Computed values

At the r²SCAN level, hexagonal NaB2 (space group P6/mmm, no. 191) shows a heat of formation of 0.26 eV per atom.
According to PET-MAD-S 1.6 (machine-learned potential), orthorhombic CsO (space group Immm, no. 71) (+2.4% (001) biaxial strain, out-of-plane dimension fixed) has an elastic strain energy of 5.489 meV/atom and a mean in-plane stress (negative in compression) of 1.285 GPa.